According to r²SCAN, SnAu$_4$Sr$_5$ [No. 123] has a states at the Fermi level per eV per atom of its element (Sr 4d) of 0.71, a states at the Fermi level per eV per atom of its element (Au 5d) of 0.043, a states at the Fermi level per eV per atom of its element (Sn 5s) of 0.038 and a states at the Fermi level per eV per atom of its element (Sn 5p) of 0.48. According to r2SCAN+U, Sr11LaFe6Mo6O36 [P1] has a net magnetic moment of 0.15 μB per atom. At the r2SCAN and HSE06 level, IrNa$_4$O$_4$ [No. 87] shows a static dielectric constant of 7.9. Experimentally, TbN (Fm-3m) has a density of 9.55 g/cm³ (cubic, 298 K). According to r²SCAN, terbium nitride [No. 225] (remark: 4f levels left out) has an energy above hull of 0.0 meV/atom and a density of 9.61 g/cm³. At the r²SCAN level, Sn$_2$Ti$_4$N [No. 55] shows an electrons per atom (filled shells, Ti 3d) of 2.9, a band centre from the Fermi level (filled shells, Ti 3d) of -1.78 eV, an electrons per atom (filled shells, Sn 5s) of 1.4, a band centre from the Fermi level (filled shells, Sn 5s) of -8.02 eV, an electrons per atom (filled shells, Sn 5p) of 3.0 and a band centre from the Fermi level (filled shells, Sn 5p) of -3.11 eV. According to r2SCAN+U shifted to the HSE06 gap, MgTiO$_4$B [No. 14] has an onset of direct absorption at 1 per μm of 2.96 eV, a calculated onset above band gap of 0.05 eV, an onset of direct absorption at 10 per μm of 3.15 eV, a direct absorption at 589 nm of 0.00 per μm and an efficiency of an ideal solar cell 0.5 μm thick by direct absorption of 3.8 %. At the r2SCAN+rVV10 with HSE06 band edges level, a tellurium vacancy defect in copper aluminum ditelluride [No. 122] (Δμ at the growth limit of lowest defect ΔH$_f$) (remark: further charges may be stable) shows a formation energy with Fermi level at valence band top (charge -4) of 10.12 eV. According to r²SCAN, NaCoZrSe3 [P21/m] has a nearest neighbours (Co–Se) of 2.40 Å, a nearest neighbours (Zr–Se) of 2.64 Å and a nearest neighbours (Na–Se) of 2.96 Å. According to SevenNet-0 (machine-learned potential), YCa$_4$Se$_5$ [No. 87] has a bulk modulus of 53 GPa. According to r²SCAN, Gd$_6$PoO$_{12}$ [No. 148] has a formation energy of -3.19 eV per atom. At the optB86b-vdW level, Ge3SiS8 [P-4] shows a volume of 23.1 Å³ per atom. According to r2SCAN+rVV10, ZnAuTi$_2$Sb$_3$ [No. 186] has a largest atomic moment of 0.79 μB, a magnetisation of 0.00 T and a size of the spin polarisation at Fermi level of 0.00 %.